DFT results

GGA-PBEsol run on Hg2MgTe8Zn5 (P3m1, no. 156) finished: unit cell volume (16 atoms) = 482.5 Å³, volume per atom = 30.16 Å³
r2SCAN+rVV10 run on Te4Ti (P4/mcc, no. 124) finished: unit cell volume (10 atoms) = 292.6 Å³, volume per atom = 29.26 Å³
r²SCAN run on Ba2Ag5Ga4 (Fmmm) finished: unit cell volume (Z = 4) = 1022 Å³
r2SCAN+rVV10 run on C14H13CoNO7 (P-1, no. 2) finished: unit cell volume = 648.0 Å³, number of formula units Z = 2, volume per atom = 9.000 Å³